First-principles data

Q: What does r²SCAN give for ErCuGe (P63mc)?
A: The Vzz at the Cu nucleus is 3.54 ×10²¹ V/m², the copper electric field gradient (EFG) asymmetry parameter is 0.00, the absolute value of eQV_zz/h at the copper nucleus is 18.9 MHz, the highest pure quadrupole resonance frequency of copper is 9.43 MHz, the Vzz at the Ge nucleus is 4.08 ×10²¹ V/m² and the germanium electric field gradient (EFG) asymmetry parameter is 0.00.

Task: estimate the rev-vdW-DF2 result for CCl₂F₂ (Fdd2, No. 43).
Answer: ρ_calc 2.03 g/cc and decomposition energy ΔEd (compound minus competing phases) 26 meV atom⁻¹

Task: estimate the r²SCAN result for Au₂Dy₂Sn (P4₂/mnm, No. 136).
Answer: V/N 23.1 Å^3/atom

Q: What does BLYP give for the (11-20) surface of MgCN2 (R-3m) (6.5 Å film)?
A: The conduction band minimum below the vacuum level is 1.73 eV.

Q: What does r2SCAN+rVV10 give for Cu2BeSiTe4 (I-42m)?
A: The mean on-site force constant Φii of Cu is 85 N/m, the mean on-site force constant Φii of Be is 86 N/m, the mean on-site force constant Φii of Si is 166 N/m and the mean on-site force constant Φii of Te is 141 N/m.

Task: estimate the r²SCAN result for K₃S₆Sc₂Tm (C2/m, No. 12).
Answer: ΔHf -2.08 eV per atom

Task: estimate the r²SCAN result for B₈Ru₆Ta₇ (P6/m, No. 175) (remark: metallic, and in good metals electrons carry most of the heat).
Answer: B/G 1.83, compressional wave velocity 6.34 km s⁻¹, sound velocity vT (shear mode) 3.56 km s⁻¹, Debye sound velocity vD 3.97 km s⁻¹, Debye temperature TD 521 K and κph,min 1.5 W m⁻¹ K⁻¹

Q: What does r2SCAN+U give for the (010) surface of O₆Pb₂TiV (Ima2, No. 46)?
A: The workfunction is 3.85 eV.

Task: estimate the r2SCAN+rVV10 with HSE06 band edges result for a SrBi₂O₄(100)/Cu₂O(110) stack.
Answer: VBM of SrBi₂O₄ relative to Cu₂O -1.77 eV and CBM of SrBi₂O₄ relative to Cu₂O -0.185 eV

Q: What does r²SCAN give for SrAgZn (Imm2)?
A: The C11 is 75.4 GPa, the C12 is 26.9 GPa, the C13 is 43.2 GPa, the C22 is 50.8 GPa, the C23 is 23.3 GPa and the C33 is 61.7 GPa.

Q: What does HSE06 + SOC give for electron transport in AgBi₃O₁₀P₂ (P1, No. 1)?
A: The thermopower at 600 K for a doping level of 1e+18 cm⁻³ is -689 μV/K, the thermopower at 600 K for a doping level of 1e+19 cm⁻³ is -491 μV/K, the thermopower at 600 K for a doping level of 1e+20 cm⁻³ is -294 μV/K and the thermopower at 600 K for a doping level of 1e+21 cm⁻³ is -111 μV/K.

Task: estimate the r2SCAN+U result for the (110) surface of InV2O6 (P-1) (ending in 2 O over 2 O and V2O).
Answer: out-of-plane displacement of outer oxygen atoms (positive away from the slab centre) -0.04 Å